formula	symmetry	case	theory	remark	result
NbCaSr2O6	P21/c	neutral point defect Sr(Ca), 40-atom supercell	HISS	-	average DOS within approximately ±0.4 eV of the Fermi level 0.475 states/eV per atom
Sn2CdNa6	C2/m	-	r²SCAN	-	density of states at the Fermi level with spin-orbit coupling 0.05 per eV per atom
amorphous Ti63Nb24La13 oxide	-	-	r²SCAN+rVV10	a learned potential made the glass; this method failed its lab check; its conductivities tend to be low	vibrational thermal conductivity at 600 K in the Allen–Feldman model 1.13 W/(m K)
MoCr2Sr3O9	P-3m1	-	r²SCAN+SOC	-	MCA constant 0.035 MJ/m³; magnetocrystalline anisotropy energy 0.019 meV per magnetic atom
SnTb3Te2	C2/c	-	r²SCAN+rVV10	-	bulk elastic modulus 65 GPa
LiTlNpS3	Cmcm	237Np Mössbauer spectrum	r²SCAN	-	Np isomer shift δ (vs. NpAl2) -3 mm/s
Al2InAgSc4	R-3m	-	r²SCAN	-	shear modulus 34.4 GPa; E-modulus 90.4 GPa; Poisson's ratio 0.31; crystallographic density Dx 4.65 g cm⁻³; bulk modulus of elasticity 81.1 GPa; A^U 6.0
Ba2MgCdAu4Zn4	C2/m	-	HISS	-	volume per atom 23 A^3/atom